With r²SCAN+rVV10, we obtain for a film of tetragonal MgF2(110) on rhombohedral Ag3AsSe3(11-20) a work of separation of 0.362 J/m², a shortest distance across of 2.43 Å and an interface dipole of -0.0182 eV.

With r²SCAN+rVV10, we obtain for monolayer WSe2 on Pd(110) a unrelaxed work of separation of 1.40 J/m², a spacing of 2.30 Å and a work function of the contact of 4.77 eV.